First-principles data

| formula | space group | case | functional | remark | result |
|---|---|---|---|---|---|
| NaZnP | P4/nmm | Zn on Na's site | HSE06 | - | transition level above valence band (+1/0) 0.98 eV; transition level below conduction band (+1/0) 0.79 eV; transition level above valence band (0/-1) 1.02 eV; transition level below conduction band (0/-1) 0.75 eV |
| MgSeO4 | Pnma | interstitial O | r2SCAN with HSE06 band edges | - | transition level above valence band (+2/+1) 1.01 eV; transition level below conduction band (+2/+1) 4.61 eV; transition level above valence band (+1/0) 1.62 eV; transition level below conduction band (+1/0) 4.01 eV; transition level above valence band (0/-2) 3.68 eV; transition level below conduction band (0/-2) 1.94 eV |
| monoclinic HfO2 | P21/c | Ba on Hf's site next to F on O's site | HSE06 | - | transition level above valence band (-1/-3) 5.60 eV; transition level below conduction band (-1/-3) 0.08 eV |
| zinc-blende ZnSe | F-43m | Zn on Se's site | r2SCAN with HSE06 band edges | - | transition level above valence band (+2/+1) 1.23 eV; transition level below conduction band (+2/+1) 1.18 eV; transition level above valence band (+1/0) 1.53 eV; transition level below conduction band (+1/0) 0.89 eV; transition level above valence band (0/-1) 2.13 eV; transition level below conduction band (0/-1) 0.29 eV |
| orthorhombic CdSiAsP | I212121 | point defect V_{As} | HSE06 | - | transition level above valence band (0/-1) 0.84 eV; transition level below conduction band (0/-1) 1.01 eV |
| cubic Zn8TeSe7 | F-43m | point defect Te_{Zn}, 16e site (0.62, 0.62, 0.62) | r2SCAN with HSE06 band edges | further charges may be stable | transition level above valence band (-1/-2) 2.10 eV; transition level below conduction band (-1/-2) 0.03 eV |
| monoclinic ZrO2 | P21/c | C on O's site next to Ca on Zr's site | HSE06 | the host may rearrange around C_O–Ca_Zr(+2); the host may rearrange around C_O–Ca_Zr(+1) | transition level above valence band (+2/+1) 3.13 eV; transition level below conduction band (+2/+1) 2.07 eV |
| cristobalite-like GeSe2 | I-42d | F on Se's site | r2SCAN+rVV10 with HSE06 band edges | - | transition level above valence band (0/-1) 1.21 eV; transition level below conduction band (0/-1) 1.17 eV |
| hexagonal GaSe (gallium selenide) | P-6m2 | point defect N_{Se}, Wyckoff position 2i (2/3, 1/3, 0.15) | HSE06 | - | transition level above valence band (0/-1) 0.20 eV; transition level below conduction band (0/-1) 1.64 eV |
| monoclinic ScAl3N4 (scandium aluminum nitride) | Cm | point defect V_{N}, site at 0.3 0 0.29, multiplicity 2, Wyckoff letter a | DD-RSH-CAM | further charges may be stable | transition level above valence band (+3/+2) 2.06 eV; transition level below conduction band (+3/+2) 3.58 eV; transition level above valence band (+2/+1) 2.44 eV; transition level below conduction band (+2/+1) 3.20 eV; transition level above valence band (+1/0) 4.51 eV; transition level below conduction band (+1/0) 1.13 eV |
| Cu2ZnGeTe3S | Cm | Cu vacancy | HSE06 | - | transition level above valence band (0/-1) 0.05 eV; transition level below conduction band (0/-1) 0.44 eV |
| monoclinic LiBeN (lithium beryllium nitride) | P21/c | point defect V_{N} | r2SCAN with HSE06 band edges | - | transition level above valence band (+3/+2) 0.22 eV; transition level below conduction band (+3/+2) 3.68 eV; transition level above valence band (+2/+1) 0.93 eV; transition level below conduction band (+2/+1) 2.97 eV; transition level above valence band (+1/0) 3.20 eV; transition level below conduction band (+1/0) 0.70 eV |
| orthorhombic K2AuP (potassium gold phosphide) | Cmcm | point defect Ba_{K} | HSE06 | - | transition level above valence band (+1/0) 1.46 eV; transition level below conduction band (+1/0) 0.04 eV |
| HgCd2SeS2 | Cmc21 | N on S's site | DD-RSH-CAM | - | transition level above valence band (+3/+2) 0.48 eV; transition level below conduction band (+3/+2) 1.33 eV |
| ZnSO4 | Pnma | interstitial Cu | r2SCAN with HSE06 band edges | further charges may be stable; By its imaginary polar vibration the perfect crystal would distort at 0 K, and these numbers are for the undistorted form | transition level above valence band (+3/+2) 0.21 eV; transition level below conduction band (+3/+2) 6.02 eV; transition level above valence band (+2/+1) 2.40 eV; transition level below conduction band (+2/+1) 3.83 eV |
| amorphous Ta2O5 | - | Pt on Ta's site, mean over sites | HSE06 | this method failed its lab check; a learned potential made the glass | transition level above valence band (-3/-4) 4.35 eV; transition level below conduction band (-3/-4) 0.53 eV; transition level above valence band (-1/-3) 2.93 eV; transition level below conduction band (-1/-3) 1.96 eV |
| orthorhombic YMoB4 (yttrium molybdenum boride) | Pbam | point defect H_{i} | HSE06 | - | transition level above valence band (+1/0) 0.53 eV; transition level below conduction band (+1/0) 0.00 eV |
| tetragonal Cu2InAlS4 (copper indium aluminum sulfide) | I-4 | point defect Sn_{In} | DD-RSH-CAM | - | transition level above valence band (+1/0) 1.91 eV; transition level below conduction band (+1/0) 0.81 eV; transition level above valence band (0/-1) 2.17 eV; transition level below conduction band (0/-1) 0.55 eV |
| monoclinic BaIn2O4 (barium indium oxide) | P21/c | point defect In_{Ba}, 4e site (0.25, 0.74, 0.31) | HSE06 | - | transition level above valence band (+1/0) 2.78 eV; transition level below conduction band (+1/0) 0.00 eV |
| Ca2SiSe4 | Pnma | interstitial Se | r2SCAN+rVV10 with HSE06 band edges | - | transition level above valence band (+2/+1) 0.34 eV; transition level below conduction band (+2/+1) 3.12 eV; transition level above valence band (+1/0) 0.64 eV; transition level below conduction band (+1/0) 2.82 eV; transition level above valence band (0/-2) 2.25 eV; transition level below conduction band (0/-2) 1.21 eV |
| trigonal CaMg2As2 (calcium magnesium arsenide) | P-3m1 | point defect Pr_{Ca} | r2SCAN with HSE06 band edges | 4f levels left out | transition level above valence band (+1/0) 1.61 eV; transition level below conduction band (+1/0) 0.30 eV |
| O66.67Hf16.67Si16.67 glass | - | point defect Hf_{Si}, site-averaged | HSE06 | this method failed its lab check; a learned potential made the glass | transition level above valence band (+1/0) 0.69 eV; transition level below conduction band (+1/0) 5.25 eV |
| tetragonal BeCN2 | I-4m2 | point defect Fe_{Be} | HSE06 | - | transition level above valence band (+1/0) 0.74 eV; transition level below conduction band (+1/0) 4.27 eV; transition level above valence band (0/-1) 3.92 eV; transition level below conduction band (0/-1) 1.08 eV; transition level above valence band (-1/-3) 4.67 eV; transition level below conduction band (-1/-3) 0.34 eV |
| orthorhombic BaZn2Si2O7 | Cmcm | point defect P_{Si} | r2SCAN with HSE06 band edges | - | transition level above valence band (+1/-1) 4.88 eV; transition level below conduction band (+1/-1) 0.38 eV |